Computed values

compound & symmetry & functional & result \\
\hline
orthorhombic FeCoPt & #63 & r2SCAN & unit cell volume (Z = 4) 154.4 Å³ \\
trigonal Sr2ZnO3 & #164 & SevenNet-0+D3(BJ) (machine-learned potential) & unit-cell volume 86.28 Å³; number of formula units Z 1 \\
rock-salt PbTe & Fm-3m & PBEsol & unit cell volume (Z = 4) 265.6 Å³ \\
GaSiAsSe & P63mc & r²SCAN+rVV10 & volume of the unit cell 190.1 Å³; number of formula units Z 2 \\
monoclinic SnSi2O6 & #5 & PBE & unit cell volume (Z = 2) 267.9 Å³ \\
L12 Ni3Fe & Pm-3m & PBEsol & cell volume 42.46 Å³; number of atoms in the cell 4 \\
hunchunite (Au2Pb) & - & EAM (force field) & unit-cell volume 506.3 Å³; number of atoms in the cell 24 \\
α-sodium aluminate & - & PBE & unit cell volume (hexagonal axes, 12 atoms) 117.0 Å³ \\
orthorhombic Y2AgTe & #63 & r2SCAN & unit cell volume (16 atoms) 435.8 Å³ \\
tetragonal BeAg2SnTe4 & #121 & PBEsol+SOC & cell volume V (16 atoms) 470.6 Å³ \\
monoclinic Ag5(HF2)2F8 & #12 & r2SCAN & cell volume (38 atoms) 488.7 Å³ \\
double perovskite barium indium tantalate & - & r2SCAN & unit cell volume 572.8 Å³; number of formula units Z 4 \\
V2Ta3Nb2C7 & R3m & r2SCAN & unit-cell volume (hexagonal axes) 444.8 Å³; number of formula units Z 3; volume per atom 10.59 Å³ \\
orthorhombic SnGe3O8 & #71 & r2SCAN & volume of the conventional unit cell (24 atoms) 241.2 Å³; volume per atom 10.05 Å³ \\
monoclinic Mg5HgSTeSe4 & #8 & PBEsol & cell volume 649.2 Å³; number of formula units Z 2 \\
monoclinic Na2CuCl4 & #12 & r2SCAN & conventional cell volume 332.8 Å³; number of atoms in the cell 14; volume per atom 23.77 Å³ \\